| compound | space group | case | method | remark | ΔHf [eV atom⁻¹] | experiment |
|---|---|---|---|---|---|---|
| monoclinic InCl2Br | No. 12 | - | PET-OMAD-S+D3(BJ) (machine-learned potential) | - | -1.2 | - |
| orthorhombic Nb3N | No. 62 | - | BEEF-vdW | doubtful: it includes the strain energy of another functional's geometry | -0.6 | - |
| monoclinic TcNi2B2 | No. 12 | - | DFT (r2SCAN) | - | -0.3 | - |
| trigonal Rb3Li2RhF9 | No. 164 | - | DFT (r2SCAN) | - | -2.7 | - |
| Cu2GeS3 | Cmc21 | - | DFT (r2SCAN) | - | -0.4 | Cu2GeS3 (Cc): formation enthalpy -213.7 kJ/mol (298 K, EMF) |
| LuIr3B2 | P6/mmm | - | hybrid DFT (HSE06) | - | -0.8 | - |
| Al2GeSiTe6 | P31m | - | r2SCAN+rVV10 | - | -0.3 | - |
| TiNi14Zn | P4/mmm | - | DFT (r2SCAN) | - | -0.1 | - |
| tetragonal FeCoSn4 | No. 97 | - | DFT (LDA) | doubtful: it includes the strain energy of another functional's geometry | 0.1 | - |
| orthorhombic Au5In2 | No. 66 | - | DFT (LDA) | doubtful: it includes the strain energy of another functional's geometry | -0.1 | - |
| KCu2RuBr8 | P-1 | - | r2SCAN+rVV10 | - | -0.6 | - |
| orthorhombic ordered Hf0.5Ti0.5Se2 | No. 31 | - | DFT-PBEsol | - | -1.0 | - |
| monoclinic SnSb3Se6 | No. 11 | - | r2SCAN+rVV10 | - | -0.3 | - |
| orthorhombic magnesium sesquicarbide (Mg2C3) | No. 58 | - | TPSS | - | 0.0 | formation enthalpy 80 kJ/mol, or 0.166 eV/atom (298 K) |
| monoclinic CaFeOTe | No. 11 | - | DFT (r2SCAN) | - | -1.6 | - |
| triclinic C6H7NO2 | No. 2 | - | r2SCAN+rVV10 | - | -0.3 | - |
| tetragonal RhIn3 | No. 136 | - | DFT (r2SCAN) | - | -0.4 | - |
| orthorhombic Na3IO4 | No. 31 | - | DFT (r2SCAN) | - | -1.3 | - |
| rhombohedral Ca2Co3Pt | No. 166 | - | hybrid DFT (HSE06) | - | -0.3 | - |
| monoclinic TiSn4S8Se2 | No. 12 | - | rev-vdW-DF2 | - | -0.6 | - |
| triclinic Nb3S5 | No. 1 | - | DFT (r2SCAN) | - | -1.3 | - |
| tetragonal ordered Ba0.5Sr0.5Se2Te | No. 81 | 1 + 1 superlattice | DFT-PBEsol | - | -1.1 | - |
| RbLiHgS2 | I-4m2 | - | DFT (r2SCAN) | - | -1.0 | - |
| MgGa2Te4 | P-42m | - | PET-MAD-S 1.6 (machine-learned potential) | - | -0.6 | - |